Computed values

Compound & Symmetry & System & Theory & Remark & Result \\
\hline
SrRu$_{2}$O$_{4}$ & I4$_{1}$/amd & - & r2SCAN meta-GGA & - & E$_{form}$ -1.6 eV/atom \\
CaCuBi & P6$_{3}$/mmc & - & r2SCAN meta-GGA & - & cell volume per atom 25 Å³ per atom \\
L12 NbRu$_{3}$ & - & Mn substituting for Nb, sublattice concentration 1/8 & DFT-LDA & doubtful & net spin magnetisation per cell 0.201 μ_B \\
TiRuRh$_{6}$ & P4/mmm & - & r2SCAN meta-GGA & - & elastic modulus c$_{11}$ 496 GPa; elastic modulus c$_{12}$ 114 GPa; elastic modulus c$_{13}$ 193 GPa; elastic modulus c$_{33}$ 420 GPa; elastic modulus c$_{44}$ 188 GPa; elastic modulus c$_{66}$ 109 GPa \\
Cs3Ag2HgCl9 & P-3m1 & - & r²SCAN+rVV10 & - & wavelength of the dip in R(λ) 510 nm; reflectivity at the dip 2 % \\
In–Ga–Zn–O glass (14.3 at.% In, 14.3 at.% Ga, 14.3 at.% Zn and 57.1 at.% O) & - & Al substituting for In & HSE06 hybrid DFT & this method missed its lab check; a learned potential made the glass; only 2 of 6 sites gave a value & spread (1σ) across sites of the vertical defect level above E$_{v}$ for charge +1 to 0 0.37 eV \\
Ti$_{3}$Bi & Pm$\bar{3}$n & - & WC & without LO-TO splitting & ω$_{max}$(Γ) 291 cm⁻¹ \\
Cs$_{2}$Sn$_{2}$Cl$_{5}$I & Amm2 & - & MACE-MPA-0 (machine-learned potential) & - & lowest zone-centre optic mode frequency (negative when imaginary) -80.71 cm⁻¹ \\
CaMg$_{3}$SiN$_{4}$ & I4$_{1}$/a & Li substituting for Ca & r²SCAN with HSE06 band edges & further charges may be stable & no. of unpaired electrons for defect charge 0 1; no. of unpaired electrons for defect charge -1 0.00 \\
In$_{2}$Sn & C2/m & - & PET-OMAD-S (machine-learned potential) & doubtful: it relaxed to a cell whose proportions differ from the given one's by over 8% & E$_{form}$ 0.0 eV/atom \\
AgAuV$_{2}$O$_{6}$ & Cmcm & - & r²SCAN+U & - & magnetization M 0.0 Bohr magnetons per atom \\
HgTlAt & P4/nmm & - & r²SCAN+rVV10 & - & m$_{h}$ (∥ ab) 0.32 mₑ \\